| Crystal | Space group | Theory | Result |
|---|---|---|---|
| Y2PS | R-3m | r²SCAN+rVV10 | equilibrium crystal shape (ECS) elongation 1; equilibrium morphology flatness 1; percentage area of the main crystallographic form in the equilibrium habit 100 %; mean surface energy of the equilibrium morphology 0.94 J m⁻²; nanoparticle formation energy (size 5 nm) -1.976 eV atom⁻¹; equilibrium morphology sphericity 0.81 |
| Ca3Ni4Ga4 | I-43m | DFT-r2SCAN | equilibrium crystal shape (ECS) elongation 1; equilibrium morphology flatness 1; mean surface energy of the equilibrium morphology 1.27 J m⁻²; nanoparticle formation energy (size 5 nm) -0.335 eV atom⁻¹; equilibrium morphology sphericity 0.98; {100} Wulff area fraction 0.0 % |